With MPB, on r2SCAN with the gap of HSE06, we obtain for 1T-GeS2 (space group P-3m1) (remark: the shortest wavelength that was tried) a shortest wavelength with anomalous dispersion in a waveguide of 936 nm.